DFT results

We ran PBEsol on Zn₈S₃O₂SeTe₂ (Pmm2) and found that its volume of the unit cell is 311.3 Å³, its number of formula units Z is 1 and its volume per atom is 19.46 Å³.
When shandite-type Co₃Sn₂S₂ is calculated with PET-OMat-S (machine-learned potential), the cell volume V (hexagonal axes) is 330.8 Å³ and the number of atoms in the cell is 21.